Computed values

formula, space group, functional, remark, result
manganese titanium bromide (MnTi2Br8), "C2/m, monoclinic", r2SCAN+U+rVV10, -, magnetic moment per formula unit 0.00 μB
Ce-Hf-W-Re compound Ce2Hf4W9Re3, "P-3m1, trigonal", PBE, -, net magnetic moment 0.00 μB/formula unit
CrB (chromium monoboride), "Cmcm, orthorhombic", LAK, in its own antiferromagnetic order, total spin moment 0.00 μB per formula unit
rubidium mercury fluoride (RbHgF3), "C2/m, monoclinic", r2SCAN+rVV10, -, magnetic moment 0.00 μB per formula unit
La4Mg2PtGe3, Immm, PBE, -, magnetic moment 0.00 μB per formula unit
La3GaOS5, Pnma, r2SCAN, -, magnetic moment 0.00 μB/formula unit
MnSeO4 (manganese selenate), "Cmcm, orthorhombic", r2SCAN, -, magnetic moment per formula unit 0.00 μB
pyrochlore Mn2In2O7, -, r2SCAN+rVV10, -, magnetic moment per formula unit 6.00 μB
neodymium nickel arsenide (NdNi4As3), "P4/mmm, tetragonal", r2SCAN, 4f moments left out, net moment per formula unit 0.00 μB
KZn(BH4)Cl2, "P2_1/m, monoclinic", r2SCAN+rVV10, -, total magnetic moment per formula unit 0.00 μB
InVCSn, "P3m1, trigonal", r2SCAN, another spin order may be lower, net magnetic moment 1.75 μB per formula unit
Cs16TlAg7Nd8Br48, "Fm-3m, cubic", HSEsol, 4f moments left out, net magnetisation 0.00 μB per formula unit
yttrium iron silicide (YFe10Si2), "Immm, orthorhombic", r2SCAN, -, total magnetic moment 24.22 μB per formula unit
zircon-type scandium orthophosphate, "I4_1/amd, tetragonal", HSE06+D3, -, total magnetic moment per formula unit 0.00 μB
Ru-Co-Pt-Ni compound Ru3CoPtNi, "P4mm, tetragonal", PBEsol, another spin order may be lower, total magnetic moment 1.14 μB per formula unit
Sc-Ta-Fe-Co compound ScTaFeCo, "P4mm, tetragonal", PBE, other calculations of this phase find no net moment, total spin moment 1.02 μB/formula unit
lanthanum cobalt sulfide (La2Co2S5), "Pnma, orthorhombic", r2SCAN+rVV10, -, magnetic moment 0.00 μB per formula unit
MnGe4Se5, "I4, tetragonal", PBEsol+U+SOC, not the ground state, total spin moment 5.00 μB/formula unit
thallium scandium oxide (Tl7Sc9O24), "R-3, rhombohedral", r2SCAN, -, net magnetisation 0.00 μB per formula unit
LiNbO3-type zinc metagermanate, -, r2SCAN, -, total magnetic moment 0.00 μB per formula unit
cesium cobalt sulfide (Cs3CoS3), "C2/m, monoclinic", r2SCAN, -, net magnetic moment 0.00 μB/formula unit
NbNiB2, Pnma, r2SCAN, -, magnetic moment per formula unit 0.00 μB
RuCu4Au4, I4/mmm, PBEsol, another spin order may be lower, total spin moment per formula unit 0.67 μB
LiMn8O13, R-3, r2SCAN, another spin order may be lower, total spin moment 31.00 μB/formula unit
W-Ga compound WGa, "P4/nmm, tetragonal", r2SCAN, -, net magnetic moment 0.00 μB/formula unit
praseodymium manganese silicide (PrMn2Si2), "I4/mmm, tetragonal", HSE06, other calculations of this phase find no net moment, net magnetisation 9.07 μB per formula unit
Th3Fe3Sb4, I-43d, r2SCAN, -, net magnetisation 6.0 μB per formula unit
Hf-Mn-Ir compound HfMnIr2, "Fm-3m, cubic", PBEsol, -, magnetic moment 4.86 μB per formula unit
strontium cobalt rhenium oxide (Sr2CoReO6), "P2_1/c, monoclinic", r2SCAN, -, magnetic moment 0.00 μB/formula unit
Ni-Au-In-Sn compound Ni3Au3InSn, "Pmm2, orthorhombic", PBEsol, -, net moment per formula unit 0.49 μB
Ni-Ir-Co compound Ni6IrCo, "P4/mmm, tetragonal", r2SCAN, another spin order may be lower, magnetic moment per formula unit 7.49 μB
gold gallium zirconium oxide (AuGaZrO4), "C2/m, monoclinic", r2SCAN+rVV10, -, magnetic moment 0.00 μB/formula unit